DFT results

| Formula | Symmetry | Functional | Remark | Result |
|---|---|---|---|---|
| monoclinic As2B3GaPSb | Cm | DFT-PBEsol | - | unit-cell volume (16 atoms) 258.2 Å³ |
| trigonal CoPd2Si4W2 | P3m1 | DFT-PBEsol | - | unit-cell volume 134.2 Å³; number of atoms in the cell 9 |
| Ru2NiAl3 | Cmmm | DFT-PBEsol | - | unit-cell volume 153.4 Å³; number of atoms in the cell 12 |
| L21 Co2GaHf | - | DFT (LDA) | doubtful | unit-cell volume 204.6 Å³; number of formula units Z 4; volume per atom 12.79 Å³ |
| monoclinic Hf2S6Ti | C2/m | r2SCAN+D3(BJ) | - | unit-cell volume (Z = 2) 381.4 Å³ |
| rocksalt NZr | - | DFT (LDA) | - | unit-cell volume 91.78 Å³; number of atoms in the cell 8 |
| hexagonal AlCd4GaPd2 | P-6m2 | DFT-PBEsol | - | unit-cell volume 144.0 Å³; number of atoms in the cell 8 |
| orthorhombic AlPd3Zn2Zr3 | Amm2 | DFT-r2SCAN | - | unit-cell volume (18 atoms) 312.8 Å³ |
| orthorhombic O21Se6Sr4V2 | Fdd2 | revTPSS | - | unit-cell volume 4071 Å³; number of formula units Z 8 |
| tetragonal As4Co2CsLaNi2 | P-4m2 | DFT-r2SCAN | - | unit-cell volume 201.6 Å³; number of atoms in the cell 10; volume per atom 20.16 Å³ |
| rhombohedral Li2MgSi | R-3m | DFT-r2SCAN | - | unit-cell volume (hexagonal axes) 385.9 Å³; number of formula units Z 6; volume per atom 16.08 Å³ |
| orthorhombic Pt3Rb2S4 | Fmmm | DFT-r2SCAN | - | unit-cell volume 914.6 Å³; number of atoms in the cell 36 |
| W2MnRu | Fm-3m | DFT (LDA) | - | unit-cell volume (Z = 4) 218.9 Å³; volume per atom 13.68 Å³ |
| tetragonal NiPtTa4 | P4/mcc | DFT-r2SCAN | - | unit-cell volume 198.5 Å³; number of atoms in the cell 12 |
| α-quartz GeO2 | P3_221 | DFT-PBE | - | unit-cell volume (Z = 3) 129.1 Å³ |
| 2H delafossite AgAlO2 | - | r2SCAN+D3(BJ)-ATM | - | unit-cell volume (8 atoms) 87.42 Å³ |
| monoclinic AsS | C2/c | r2SCAN+D3(BJ) | - | unit-cell volume (Z = 16) 798.1 Å³ |
| Ta3Re2C3 | I4/mmm | DFT-PBE | - | unit-cell volume 195.5 Å³; number of formula units Z 2 |
| CoO3Sm perovskite | - | r2SCAN+U | - | unit-cell volume 211.6 Å³; number of formula units Z 4 |
| Pb3SnMgTe5 | R3m | PET-OMAD-S (machine-learned potential) | - | unit-cell volume (hexagonal axes) 942.8 Å³; number of formula units Z 3; volume per atom 31.43 Å³ |
| tetragonal Ni2P2Th | P4/nmm | DFT-PBEsol | - | unit-cell volume 147.3 Å³; number of formula units Z 2 |
| orthorhombic Ag2BaTe2 | Pnma | DFT-PBE | - | unit-cell volume (20 atoms) 614.8 Å³; volume per atom 30.74 Å³ |
| rhombohedral AlN4Sc3 | R-3m | PET-MAD-S 1.6 (machine-learned potential) | - | unit-cell volume (hexagonal axes, 24 atoms) 252.1 Å³; volume per atom 10.51 Å³ |
| monoclinic BaBiO3 | C2/m | DFT-PBEsol | - | unit-cell volume 327.7 Å³; number of formula units Z 4; volume per atom 16.38 Å³ |
| SrIn2O4 | Pnma | HSE06+D3 | - | unit-cell volume 360.4 Å³; number of formula units Z 4; volume per atom 12.87 Å³ |
| tetragonal Hf2Ir | I4/mcm | DFT-r2SCAN | - | unit-cell volume (12 atoms) 236.9 Å³ |
| cubic Al3Cu | Pm-3m | r2SCAN+rVV10 | - | unit-cell volume 58.40 Å³; number of formula units Z 1 |
| orthorhombic NiSc3Zn2 | Cmmm | DFT-PBEsol | - | unit-cell volume (12 atoms) 204.0 Å³ |
| trigonal AsIn3PSb | P3m1 | PET-OMat-S (machine-learned potential) | - | unit-cell volume (6 atoms) 184.7 Å³; volume per atom 30.78 Å³ |
| trigonal CdCs2I6Sr | P-3m1 | r2SCAN+rVV10 | - | unit-cell volume (10 atoms) 452.0 Å³ |
| rhombohedral IrNaSe2 | R3m | PET-MAD-S 1.6 (machine-learned potential) | - | unit-cell volume (hexagonal axes) 249.3 Å³; number of atoms in the cell 12 |
| Mg2FeTi3N6 | Pmma | DFT-r2SCAN | - | unit-cell volume 270.0 Å³; number of formula units Z 2 |